r2SCAN gives LaRh₂GaSb (space group P4/nmm) a La 5d PDOS per atom integrated over occupied states of 2.1, a centre of gravity of the occupied La 5d states with respect to the Fermi energy of -2.52 eV, a La 4f PDOS per atom integrated over occupied states of 0.2, a centre of gravity of the occupied La 4f states with respect to the Fermi energy of -1.80 eV, a Rh 4d PDOS per atom integrated over occupied states of 8.4 and a centre of gravity of the occupied Rh 4d states with respect to the Fermi energy of -2.59 eV.